PBEsol gives the lead cobalt copper oxide PbCoCu₂O₄ [P4/mmm] a density of states within about 0.2 eV of the Fermi level of 0.573 states/eV per atom, a spin polarisation near the Fermi level of -67.08 %, a shear modulus (Hill average) of 28.54 GPa, a Young's modulus (Hill average) of 77.60 GPa, an elastic constant C11 of 275.9 GPa and an elastic constant C12 of 156.9 GPa. r²SCAN gives the zirconium indium carbide Zr₄InC₂ [R3̄m] a resistivity times mean free path along worst axis of 72.9 ×10⁻¹⁶ Ω m². r²SCAN gives Y₂Mg₃Ga₂ intermetallic [C2/m] a plasma frequency of 3.65 eV, a rms Fermi velocity of 4.30 ×10⁵ m/s, a resistivity times mean free path of 17.3 ×10⁻¹⁶ Ω m², a lowest plasma frequency of 2.84 eV, a highest plasma frequency of 4.13 eV and a resistivity times mean free path along best axis of 13.5 ×10⁻¹⁶ Ω m². r²SCAN gives Sc2Au4ZnAl [R-3m] a mean Bader charge (Sc) of 1.67 e, a mean Bader charge (Au) of -1.30 e, a mean Bader charge (Zn) of 0.36 e and a mean Bader charge (Al) of 1.52 e. r²SCAN predicts that Co1 Fe6 Ni16 O40 Si7 [Imm2] has a volume of 9.6 Å³ per atom. r²SCAN gives Y₄Mg₃Ni intermetallic [P4/mmm] an electrons per atom (filled shells, Y 4d) of 2.4, a band centre from the Fermi level (filled shells, Y 4d) of -1.36 eV, an electrons per atom (filled shells, Ni 3d) of 8.9 and a band centre from the Fermi level (filled shells, Ni 3d) of -1.73 eV. PBEsol gives Co1 Ge1 La1 N1 [P4/nmm] a density of states within about 0.4 eV of the Fermi level of 0.490 states/eV per atom. r²SCAN predicts that SrPd₄Sn₂ intermetallic [I4/mcm] has a colour CIELAB (L*) of 75, a colour CIELAB (a*) of 3, a colour CIELAB (b*) of 17 and a colour CIELAB (C*) of 17. r²SCAN predicts that BaLi3 [Pmmm] has a lowest optical phonon at the zone centre (negative if imaginary) of 99.98 cm⁻¹. LDA+U predicts that NdNi₄In intermetallic [F4̄3m] (constrained to the NdNi₄Cd lattice) has a calculated band gap of 0.00 eV. r²SCAN gives Al2 Ga2 O9 Sb2 [Pbam] a nearest neighbours (Ga–O) of 1.79 Å, a nearest neighbours (Al–O) of 1.86 Å and a nearest neighbours (Sb–O) of 2.00 Å. HSE06 gives C13H12O2S2 [P-1] a calculated band gap of 4.34 eV.